First-principles data

r2SCAN+DMFT at 600 K with a fixed double counting, paramagnetic, with an assumed rate for phonons run on Fe4Ga in I4/m, tetragonal finished: DMFT resistivity in the paramagnetic state at 600 K = 102 uOhm cm, Seebeck coefficient S of the paramagnetic phase at T = 600 K from DMFT = -1 μV K⁻¹